Within rVV10, ZrTaSnS6 (space group P3m1) is found to have a lowest ω_opt(Γ) (< 0 if imaginary) of 23.37 cm-1.

Within DFT-HSE06, Ba2IrZnO6 (space group Fm-3m) (at 6 GPa) (remark: not the ground state) is found to have a lowest ω_opt(Γ) (< 0 if imaginary) of 124.7 cm-1.

Within DFT-PBEsol, Sb2Se3 (space group R-3c) is found to have a lowest ω_opt(Γ) (< 0 if imaginary) of 23.25 cm-1.

PbBi2SnO6 (space group R3) was studied in DFT-PBEsol, where its lowest ω_opt(Γ) (< 0 if imaginary) equals 74.97 cm-1, its mean clamped-ion dielectric constant equals 6.808, its directionally averaged long-wavelength refractive index equals 2.609 and its optical birefringence (extraordinary minus ordinary) equals -0.108.

Within DFT-PBEsol, SnPbGe3Si3 (space group Pm) (-0.8% biaxial strain in the (001) plane) is found to have a lowest ω_opt(Γ) (< 0 if imaginary) of 33.97 cm-1.

Within PET-OMAD-S+D3(BJ) (machine-learned potential), InAl4As2Sb3 (space group Cm) (+2% uniaxial strain along [010], other dimensions held) is found to have a lowest ω_opt(Γ) (< 0 if imaginary) of 39.70 cm-1.

Within DFT-PBEsol, AlInGa2N2As2 (space group Pm) (+4.5% biaxial strain in the (001) plane) is found to have a lowest ω_opt(Γ) (< 0 if imaginary) of 78.14 cm-1.

Within DFT-r2SCAN, Ti3Pd5 (space group P4/mmm) is found to have a lowest ω_opt(Γ) (< 0 if imaginary) of 63.68 cm-1.

BaSc2O2 (space group I4/mmm) was studied in MACE-MPA-0 (machine-learned potential), where its lowest ω_opt(Γ) (< 0 if imaginary) equals -31.24 cm-1.

Re3Si (space group Fm-3m) was studied in DFT-HSE06, where its lowest ω_opt(Γ) (< 0 if imaginary) equals 125.4 cm-1.

Within PET-MAD-S 1.6+D3(BJ) (machine-learned potential), ordered BCl0.5Br2.5 (space group Pm) is found to have a lowest ω_opt(Γ) (< 0 if imaginary) of 28.20 cm-1.

Within DFT-HSE06, MgTiGa2 (space group P4/mmm) is found to have a lowest ω_opt(Γ) (< 0 if imaginary) of 151.2 cm-1.

Within HSE06+D3(BJ), 3R-TaS2 (+2% biaxial strain in the (0001) plane, other dimensions held) is found to have a lowest ω_opt(Γ) (< 0 if imaginary) of 238.7 cm-1.

Cu2InGaSe2S2 (space group Fmm2) (-2.25% uniaxial strain along [010]) was studied in SevenNet-0 (machine-learned potential), where its lowest ω_opt(Γ) (< 0 if imaginary) equals 55.90 cm-1.

Within PBE0+SOC, Mg2SeTe (space group P3m1) is found to have a lowest ω_opt(Γ) (< 0 if imaginary) of 50.40 cm-1.

Within MACE-MPA-0 (machine-learned potential), HfSn3S7Se (space group R3m) is found to have a lowest ω_opt(Γ) (< 0 if imaginary) of 51.46 cm-1.